DFT results

At the HSE level, the In_Ga-Fe_Ga associate in wurtzite gallium(III) nitride shows an E(+1/0) - E_VBM of 0.05 eV, a donor ionization energy (+1/0) of 3.15 eV, an acceptor ionization energy (0/−1) of 2.75 eV and an E_CBM - E(0/−1) of 0.44 eV.
According to r2SCAN with HSE06 band edges, Nb on Ti's site in In2Ti2O7 in C2/m (remark: further charges may be stable) has an E(+1/0) - E_VBM of 4.00 eV.
According to r2SCAN with HSE06 band edges, S_Se in orthorhombic Mg3SeS2 in #71 has an E(+1/0) - E_VBM of 0.10 eV and a donor ionization energy (+1/0) of 3.12 eV.
According to HSE, Li_Zn in tetragonal ordered Mg0.25Cd0.25Zn0.5Te in #121 has an acceptor ionization energy (0/−1) of 0.07 eV and an E_CBM - E(0/−1) of 2.17 eV.